compound  symmetry  theory  result
CrC  Fm-3m  MACE-MPA-0 (machine-learned potential)  volume of the unit cell (Z = 4) 64.84 Å³
Ge$_{2}$STe  #122  DFT (r2SCAN)  volume of the conventional unit cell (16 atoms) 414.0 Å³
AgBi$_{2}$SbTe$_{4}$  #139  HISS  cell volume V 493.2 Å³; number of formula units Z 2; volume per atom 30.83 Å³
PuP  Fm-3m  DFT (LDA)  cell volume (8 atoms) 168.0 Å³
Y2Al2GeSi  C2/m  PET-OMAD-S (machine-learned potential)  unit-cell volume 467.0 Å³; number of atoms in the cell 24
vanadium carbide V$_{4}$C$_{3}$  #65  DFT (r2SCAN)  unit cell volume 138.2 Å³; number of atoms in the cell 14
CuSnBi  F-43m  DFT (r2SCAN)  volume of the unit cell (Z = 4) 291.6 Å³
CuAu-ordered InGaSb$_{2}$  #115  PET-OMat-S (machine-learned potential)  cell volume 132.9 Å³; number of formula units Z 1
intermetallic LiY  #65  HSE03  unit cell volume 104.7 Å³; number of formula units Z 2; volume per atom 26.17 Å³
C11b TaNi$_{2}$  -  hybrid DFT (HSE06)  unit cell volume (Z = 2) 77.19 Å³
intermetallic Fe$_{2}$Rh$_{4}$Ir$_{3}$  #12  DFT (r2SCAN)  unit cell volume (Z = 2) 244.8 Å³
calcium lanthanum indium sulfide CaLa$_{2}$InS  #123  DFT (r2SCAN)  conventional cell volume 162.2 Å³; number of atoms in the cell 5; volume per atom 32.44 Å³